Computed values

| compound | symmetry | system | functional | remark | result |
|---|---|---|---|---|---|
| TaRuNiAl | No. 99 | - | SevenNet-0 (machine-learned potential) | doubtful: it relaxed to a cell whose proportions differ from the given one's by over 8% | shear modulus (Hill average) 45.64 GPa; Young's modulus (Hill average) 123.7 GPa; elastic constant C11 186.7 GPa; elastic constant C12 126.1 GPa; elastic constant C13 119.8 GPa; elastic constant C33 179.2 GPa |
| ZnCdSe$_2$ | No. 115 | - | PET-OMAD-S (machine-learned potential) | - | shear modulus (Hill average) 21.23 GPa; Young's modulus (Hill average) 56.52 GPa; highest zone-centre vibration of the computed cell 201.3 cm⁻¹; energy of mixing from ZnSe and CdSe in the F-43m structure 12.01 meV/atom; Poisson's ratio (Hill average) 0.331; longitudinal speed of sound in a polycrystal 3.895 km/s |
| rock-salt SrS | - | at 2 GPa | PET-OMAD-S (machine-learned potential) | - | shear modulus (Hill average) 34.41 GPa; Young's modulus (Hill average) 86.85 GPa; elastic constant C11 139.7 GPa; elastic constant C12 21.37 GPa; elastic constant C44 23.55 GPa; Poisson's ratio (Hill average) 0.262 |
| KSnAs | No. 186 | - | PBEsol | - | shear modulus (Hill average) 16.81 GPa; Young's modulus (Hill average) 41.86 GPa; elastic constant C11 56.16 GPa; elastic constant C12 17.91 GPa; elastic constant C13 15.69 GPa |